{"formula": "ScGaN2", "sg": "R-3m", "case": "at 7.5 GPa", "xc": "r²SCAN", "relative volume variation [%]": -3.103}
{"formula": "Al2MgO6Sn", "sg": "P-3m1", "case": "at 1.5 gigapascals", "xc": "HSE06+D3", "relative volume variation [%]": -2.555}
{"formula": "Al5As4In2P3", "sg": "R3m", "case": "at 4 gigapascals", "xc": "r²SCAN", "relative volume variation [%]": -4.668}
{"formula": "ClOYb", "sg": "R-3m", "case": "at 2 gigapascals", "xc": "r2SCAN+D3(BJ)", "relative volume variation [%]": -4.011}
{"formula": "CH6BF4N3", "sg": "R3m", "case": "at 4 gigapascals", "xc": "HSE06+D3", "relative volume variation [%]": -14.27}
{"formula": "Br4Cu2Zn", "sg": "P-42m", "case": "at 3 gigapascals", "xc": "HSE", "relative volume variation [%]": -9.522}
{"formula": "CoFe4NiPt6", "sg": "P4/mmm", "case": "at 8 gigapascals", "xc": "GGA-PBEsol", "relative volume variation [%]": -2.843}
{"formula": "BaLaO6Ti2", "sg": "P4/mmm", "case": "at 10 gigapascals", "xc": "r²SCAN", "relative volume variation [%]": -4.680}